VPt2Zn intermetallic in P4/mmm, #123; r2SCAN meta-GGA; ħω_p (intraband, unscreened) 4.17 eV; lowest plasmon energy ħω_pl 23.38 eV; percentage of solar radiation absorbed by an opaque slab 39 %; daylight transmittance of a 10 nm film 17 %; mean imaginary part of the interband dielectric function from 800 to 2500 nm 42